DFT results

Within DFT-PBEsol, Ba₂NF (#166) (ε_biax = +2.4% in the (0001) plane, all other strains zero) (remark: doubtful) is found to have an average high-frequency dielectric constant of 5.285 and a direction-averaged n(0) of 2.299.

Mo12Ge3Si (Pmmm) was studied in DFT-r2SCAN, where its average partial charge on molybdenum by Bader partitioning equals 0.21 e, its average partial charge on germanium by Bader partitioning equals -0.63 e and its average partial charge on silicon by Bader partitioning equals -0.61 e.

Y₂PS (#166) was studied in DFT-r2SCAN, where its rigidity modulus equals 62.4 GPa, its Young's modulus E equals 153 GPa, its Poisson's ratio equals 0.22, its calculated density equals 4.53 g/cc, its inverse volume compressibility equals 92.4 GPa and its universal anisotropy index A^U equals 0.61.

Within r2SCAN+rVV10, Bi₂PdF₈ (#12) is found to have a mean-field ordering temperature of 160 K, a Weiss temperature θ_W of -165 K, a spin wave (SW) bandwidth W_SW of 42 meV and a fastest spin-wave speed of 23 km/s.

BiRhTe (#198) (temperature: 600, bands: hse06, carriers: holes, doping: 19) was studied in r2SCAN's bands fitted to HSE06's (with spin-orbit coupling), where its band-gap energy of the bands employed, from HSE06 with spin-orbit coupling (SOC) equals 0.28 eV.

Zr₅TaAu₂ (#115) was studied in DFT-r2SCAN, where its lowest zone-centre optic mode frequency (negative when imaginary) equals 88.53 cm^-1.

Within r2SCAN+rVV10, a Fm3̄m Pd(111)/P3₂21 SiO₂(011̄1) junction (remark: this method failed a lab check: work of separation) is found to have a work of separation per unit area of 1.11 J m⁻².

MgAg2SiTe4 (I-42m) was studied in SG4, where its lowest zone-centre optic mode frequency (negative when imaginary) equals 25.26 cm^-1.

BaAg₂In₆ (#123) was studied in DFT-r2SCAN, where its barium 5p occupation number per atom equals 6.0, its barycentre of the filled part of the Ba 5p band referenced to the Fermi energy equals -14.08 eV, its silver 4d occupation number per atom equals 9.8, its barycentre of the filled part of the Ag 4d band referenced to the Fermi energy equals -5.00 eV, its indium 5s occupation number per atom equals 1.3 and its barycentre of the filled part of the In 5s band referenced to the Fermi energy equals -4.86 eV.

CeAgSi₂ (#63) was studied in HSE03, where its magnetic moment per atom equals 0.25 μB/atom.

Within DFT-r2SCAN, CaYAgZn (#99) is found to have an imaginary dielectric function ε_2 (interband only) at 3 eV of 8.1 and an imaginary dielectric function ε_2 (interband only) at 5 eV of 4.0.

The (11-1) surface of Hf2TaC2 (C2/c) was studied in DFT-r2SCAN, where its workfunction equals 3.64 eV.